DFT results

Crystal & Space group & Method & Result \\
\hline
Ti6InSn2 & P-62m & DFT-LDA & unit cell volume 162.0 Å³; number of atoms in the cell 9 \\
CaThBr$_6$ & Pmma & PET-OMat-S+D3(BJ) (machine-learned potential) & volume of the conventional unit cell (Z = 2) 460.4 Å³ \\